Computed values

r2SCAN+D4 predicts that the (401) surface plane of As2Se3 (C2/m, monoclinic) (remark: perhaps lowered by a distortion) has a surface formation energy of 0.21 J/m^2.
HSE gives weberite-type Ag2MgCrF7 (Imma, orthorhombic) a largest magnitude of the magnetisation integrated over one Cr-centred atomic sphere of 2.43 μB.